{"formula": "CuIn₅S₈ thiospinel", "xc": "DFT (r2SCAN)", "electron Fröhlich parameter α_e": 0.401, "stabilisation energy of the electron polaron [meV]": 15, "polaron effective mass m*_p (electron) [m0]": 0.14, "effective LO phonon energy ħω_LO [meV]": 37}
{"formula": "HfFe4Cu", "sg": "F-43m", "xc": "DFT (r2SCAN)", "real part of the dielectric function at 633 nm": -4.8, "ε_2 at 633 nm": 22}
{"formula": "tetragonal La₂Cu₂AsO₂Te", "sg": "P4mm, no. 99", "xc": "DFT (r2SCAN)", "reflectivity for light of wavelength 450 nm [%]": 29, "reflectivity for light of wavelength 550 nm [%]": 24, "reflectivity for light of wavelength 633 nm [%]": 20, "reflectivity for light of wavelength 650 nm [%]": 19}
{"formula": "Cs4InBr7", "sg": "C2", "xc": "r2SCAN+rVV10", "In–Br nearest-neighbor distance [angstrom]": 2.52, "Cs–Br nearest-neighbor distance [angstrom]": 3.44}
{"formula": "tetragonal BaNd₂MnS₅", "sg": "I4/mcm, no. 140", "xc": "DFT (r2SCAN)", "remark": "without LO-TO splitting", "highest phonon wavenumber at q = 0 (without LO–TO splitting) [cm-1]": 387}
{"formula": "amorphous Ge26Ag7Se45Te22", "xc": "r2SCAN+rVV10", "remark": "a learned potential made the glass", "harmonic c_V at 100 K [J g⁻¹ K⁻¹]": 0.202, "harmonic c_V at 150 K [J g⁻¹ K⁻¹]": 0.236, "harmonic c_V at 200 K [J g⁻¹ K⁻¹]": 0.252, "harmonic c_V at 250 K [J g⁻¹ K⁻¹]": 0.260, "harmonic c_V at room temperature [J g⁻¹ K⁻¹]": 0.265, "harmonic c_V at 400 K [J g⁻¹ K⁻¹]": 0.270}
{"formula": "tetragonal Sc₄ZrNi", "sg": "P4/mmm, no. 123", "xc": "DFT (r2SCAN)", "magnitude of the Ni quadrupole coupling constant [MHz]": 4.99, "highest Ni NQR frequency [MHz]": 2.50}
{"formula": "KTl2F7", "sg": "Cmmm", "xc": "DFT (r2SCAN)", "effective mass of electrons [m0]": 0.45}
{"formula": "triclinic V₄O₅(AsO₄)₂", "sg": "P1, no. 1", "xc": "DFT (r2SCAN)", "n(O 2p) per atom summed over filled states": 4.9, "O 2p-band center vs. VBM (occupied states) [eV]": -4.41}
{"formula": "LiBaPuO5", "sg": "C2/c", "xc": "r2SCAN+U", "net magnetic moment μ [μB/atom]": 0.00}
{"formula": "orthorhombic Sr₂CaSnH₂", "sg": "Cmcm, no. 63", "xc": "r2SCAN+rVV10", "n(Sn 5s) per atom summed over filled states": 1.7, "Sn 5s-band center vs. VBM (occupied states) [eV]": -6.12, "n(Sn 5p) per atom summed over filled states": 4.4, "Sn 5p-band center vs. VBM (occupied states) [eV]": -0.64, "n(H 1s) per atom summed over filled states": 1.6, "H 1s-band center vs. VBM (occupied states) [eV]": -3.76}
{"formula": "C5H9Br4FeN2", "sg": "P21", "xc": "r2SCAN+rVV10", "calculated lowest direct bandgap [eV]": 2.01}
{"formula": "monoclinic TbZnB₅O₁₀", "sg": "P2₁/c, no. 14", "xc": "DFT (r2SCAN)", "heat of formation [eV per atom]": -2.73}
{"formula": "C16H20Cl2FeMnN6O2", "sg": "P-1", "xc": "r2SCAN+rVV10", "average Bader charge of Cl [e]": -0.76}
{"formula": "tetragonal Ca₂CrF₆", "sg": "P4₂/mnm, no. 136", "xc": "r2SCAN+U", "spacing between the uppermost valence band and the next one of like spin [eV]": 0.00}
{"formula": "Pm-3m TmIn3(100) on Pna21 ZnSiN2(010)", "xc": "r2SCAN+rVV10 with HSE06 band edges", "remark": "this method failed a lab check: a barrier's change between two metals on one substrate; 4f levels left out", "n-type barrier height [eV]": 2.19, "p-type barrier height [eV]": 2.69}
{"formula": "MnIrCoSn", "sg": "F-43m", "xc": "TPSS", "volume [Å3/atom]": 14.5}
{"formula": "SnO(SO4)", "sg": "Pnma", "case": "start: r²SCAN", "xc": "G₀W₀@r2SCAN", "min. E_g^dir (G0W0, r2SCAN start) [eV]": 5.64, "energy difference between the lowest direct and fundamental quasiparticle gaps (G₀W₀, r²SCAN starting point) [eV]": 0.01}
{"formula": "rhombohedral Cd₄Hg₃S₆Se", "sg": "R3m, no. 160", "case": "at 2 GPa", "xc": "Stillinger-Weber (force field)", "volume [Å3/atom]": 24.6}
{"formula": "tetragonal MoCo", "sg": "P4/mmm, no. 123", "case": "+1% biaxial strain in the (001) plane", "xc": "PET-OMat-S (machine-learned potential)", "volume [Å3/atom]": 13.1}
{"formula": "Sc3NiAl3Si2", "sg": "P-62m", "case": "(10-10) surface, 11.3 Å film", "xc": "hybrid DFT (HSE06)", "vacuum work function [eV]": 3.40}
{"formula": "orthorhombic La₃Ag₃Ga₈", "sg": "Immm, no. 71", "xc": "DFT (r2SCAN)", "optical absorption per unit volume of a small spherical particle in water between 400 and 700 nm [μm²/μm³]": 11, "optical absorption per unit volume of a small spherical particle in water between 700 and 1350 nm [μm²/μm³]": 3.6}
{"formula": "orthorhombic SnSb₃", "sg": "Pmm2, no. 25", "xc": "r2SCAN+rVV10", "reflectivity for light of wavelength 450 nm [%]": 81, "reflectivity for light of wavelength 550 nm [%]": 80, "reflectivity for light of wavelength 633 nm [%]": 79, "reflectivity for light of wavelength 650 nm [%]": 79}
{"formula": "monoclinic In₂Se₂S", "sg": "C2/m, no. 12", "case": "S_In, site 4i at 0.12 0 0.44", "xc": "r2SCAN+rVV10 with HSE06 band edges", "remark": "The perfect crystal gains by a distortion that a defect or a carrier set off in another calculation, so it is probably unstable at 0 K, and these numbers are for the undistorted form", "trap level E_t − E_v (+1/0) [eV]": 0.87, "trap depth E_c − E_t (+1/0) [eV]": 1.12, "trap level E_t − E_v (0/−1) [eV]": 1.02, "trap depth E_c − E_t (0/−1) [eV]": 0.97}